Simulation summary

* Al2GaIn2N5 in F222: r²SCAN conventional cell volume 500.9 Å³, number of formula units Z 4
* Bi2CuGa3Se2 in P-4m2: r²SCAN conventional cell volume (Z = 1) 214.1 Å³, volume per atom 26.76 Å³
* LiNCO in R3m: LDA conventional cell volume (hexagonal axes, 12 atoms) 119.1 Å³
* CrN2Ti in I41/amd: r²SCAN conventional cell volume 147.4 Å³, number of atoms in the cell 16, volume per atom 9.210 Å³
* Cd2MgSe5Zn2 in Imm2: r²SCAN conventional cell volume 515.5 Å³, number of formula units Z 2
* In2LiNaTe4 in I422: PET-MAD-S 1.6 (machine-learned potential) conventional cell volume 489.4 Å³, number of atoms in the cell 16
* Ca2N2Rh in C2/m: r²SCAN conventional cell volume 315.2 Å³, number of formula units Z 4, volume per atom 15.76 Å³
* diamond cubic silicon: GFN1-xTB (tight binding) conventional cell volume 175.9 Å³, number of atoms in the cell 8, volume per atom 21.98 Å³
* CH5PO3N2 in P-1: r2SCAN+rVV10 conventional cell volume 207.4 Å³, number of atoms in the cell 24
* TiSnO4 in Pbcn: r²SCAN conventional cell volume 265.7 Å³, number of formula units Z 4, volume per atom 11.07 Å³
* ZnTe in P42/mnm: PET-MAD-S 1.6+D3(BJ) (machine-learned potential) conventional cell volume 235.1 Å³, number of atoms in the cell 8
* ErF8Li2Yb in I-4: SevenNet-0 (machine-learned potential) conventional cell volume (Z = 2) 291.9 Å³